{"compound": "calcite-type MnCO3", "method": "SCAN", "unit cell volume (hexagonal axes, 30 atoms) [Å³]": 303.9}
{"compound": "TiRhAg2Al8", "space_group": "P422", "method": "PET-OMat-S (machine-learned potential)", "volume of the conventional unit cell (12 atoms) [Å³]": 209.8}